DFT results

DyPSeS3 in P-1 was studied in r2SCAN+rVV10, where its principal EFG component V$_{zz}$ at the P site equals -1.95 ×10²¹ V/m², its η of the EFG at P equals 0.39, its principal EFG component V$_{zz}$ at the Se site equals 42.2 ×10²¹ V/m² and its η of the EFG at Se equals 0.05.
Within r2SCAN, Rh$_{2}$NiLa$_{8}$C in P2/m is found to have a principal EFG component V$_{zz}$ at the Ni site of 3.03 ×10²¹ V/m², a η of the EFG at Ni of 0.61, a modulus of the nickel nuclear quadrupole coupling e²Qq/h of 11.9 MHz, a Ni NQR frequency ν$_{NQR}$ (highest line) of 6.28 MHz, a principal EFG component V$_{zz}$ at the Rh site of 4.79 ×10²¹ V/m² and a η of the EFG at Rh of 0.60.
CrNi$_{3}$Se$_{2}$S$_{2}$ in Cmm2 was studied in r2SCAN, where its principal EFG component V$_{zz}$ at the S site equals -3.22 ×10²¹ V/m², its η of the EFG at S equals 0.09, its modulus of the sulfur nuclear quadrupole coupling e²Qq/h equals 5.41 MHz and its S NQR frequency ν$_{NQR}$ (highest line) equals 2.71 MHz.
Mn2Co in Cmcm was studied in r2SCAN, where its principal EFG component V$_{zz}$ at the Co site equals -1.32 ×10²¹ V/m², its η of the EFG at Co equals 0.96, its modulus of the cobalt nuclear quadrupole coupling e²Qq/h equals 13.4 MHz and its Co NQR frequency ν$_{NQR}$ (highest line) equals 2.59 MHz.
maricite-type FeNaPO$_{4}$ was studied in r2SCAN+U, where its principal EFG component V$_{zz}$ at the P site equals -0.82 ×10²¹ V/m² and its η of the EFG at P equals 0.35.
CoSrAs$_{2}$O$_{7}$ in P2$_{1}$/c was studied in r2SCAN+U, where its principal EFG component V$_{zz}$ at the Sr site equals 3.05 ×10²¹ V/m², its η of the EFG at Sr equals 0.69, its modulus of the strontium nuclear quadrupole coupling e²Qq/h equals 22.5 MHz, its Sr NQR frequency ν$_{NQR}$ (highest line) equals 3.60 MHz, its principal EFG component V$_{zz}$ at the Co site equals 8.44 ×10²¹ V/m² and its η of the EFG at Co equals 0.88.
Within r2SCAN, HgTh$_{3}$C in Pm$\bar{3}$m is found to have a principal EFG component V$_{zz}$ at the Th site of -75.9 ×10²¹ V/m², a η of the EFG at Th of 0.00, a modulus of the thorium nuclear quadrupole coupling e²Qq/h of 5707 MHz, a Th NQR frequency ν$_{NQR}$ (highest line) of 1712 MHz, a principal EFG component V$_{zz}$ at the Hg site of 0.00 ×10²¹ V/m² and a principal EFG component V$_{zz}$ at the C site of 0.00 ×10²¹ V/m².
Within r2SCAN, Zr2Mo3Co in P63/mmc is found to have a principal EFG component V$_{zz}$ at the Zr site of -3.42 ×10²¹ V/m², a η of the EFG at Zr of 0.12, a modulus of the zirconium nuclear quadrupole coupling e²Qq/h of 14.6 MHz, a Zr NQR frequency ν$_{NQR}$ (highest line) of 4.36 MHz, a principal EFG component V$_{zz}$ at the Mo site of -5.36 ×10²¹ V/m² and a η of the EFG at Mo of 0.58.
HgAsS$_{2}$Br in P2$_{1}$/m was studied in r2SCAN+rVV10, where its principal EFG component V$_{zz}$ at the As site equals -17.6 ×10²¹ V/m², its η of the EFG at As equals 0.68, its modulus of the arsenic nuclear quadrupole coupling e²Qq/h equals 132 MHz, its As NQR frequency ν$_{NQR}$ (highest line) equals 71.1 MHz, its principal EFG component V$_{zz}$ at the Br site equals 40.0 ×10²¹ V/m² and its η of the EFG at Br equals 0.04.
ZnTi$_{3}$N in Cmcm was studied in r2SCAN, where its principal EFG component V$_{zz}$ at the Zn site equals 6.67 ×10²¹ V/m², its η of the EFG at Zn equals 0.56, its modulus of the zinc nuclear quadrupole coupling e²Qq/h equals 19.7 MHz, its Zn NQR frequency ν$_{NQR}$ (highest line) equals 5.59 MHz, its principal EFG component V$_{zz}$ at the N site equals 0.34 ×10²¹ V/m² and its η of the EFG at N equals 0.82.
MgTi3Ir4 in R-3m was studied in r2SCAN, where its principal EFG component V$_{zz}$ at the Mg site equals 0.28 ×10²¹ V/m², its η of the EFG at Mg equals 0.00, its modulus of the magnesium nuclear quadrupole coupling e²Qq/h equals 1.33 MHz and its Mg NQR frequency ν$_{NQR}$ (highest line) equals 0.399 MHz.
Within r2SCAN, ZnAg$_{7}$F$_{12}$ in R$\bar{3}$ is found to have a principal EFG component V$_{zz}$ at the Zn site of 0.53 ×10²¹ V/m², a η of the EFG at Zn of 0.00, a modulus of the zinc nuclear quadrupole coupling e²Qq/h of 1.57 MHz and a Zn NQR frequency ν$_{NQR}$ (highest line) of 0.472 MHz.